First-principles data

- Ta2MoO6 (space group P-31m): MACE-MPA-0 (machine-learned potential) cell volume V 110.4 Å³, number of formula units Z 1, volume per atom 12.27 Å³